Computed values

r2SCAN gives LiAlSi2N4 in Pc a total magnetic moment per atom of 0.00 μ_B/atom.
r2SCAN+rVV10 predicts that R-3c TeO3(01-12) on Fm-3m LiCl(100) has an ideal work of separation of 0.891 J m⁻², a minimum atom–atom distance between film and substrate of 1.95 Å and an interface dipole potential step ΔV of 1.30 eV.